{"compound": "Ba3KNbO6", "space_group": "R-3c", "method": "DFT-r2SCAN", "mean phonon frequency (K) [cm-1]": 174, "mean phonon frequency (Ba) [cm-1]": 100, "mean phonon frequency (Nb) [cm-1]": 241, "mean phonon frequency (O) [cm-1]": 347}
{"compound": "CoGe2Yb", "space_group": "Cmcm", "method": "DFT-r2SCAN", "mean phonon frequency (Yb) [cm-1]": 83, "mean phonon frequency (Co) [cm-1]": 203, "mean phonon frequency (Ge) [cm-1]": 161}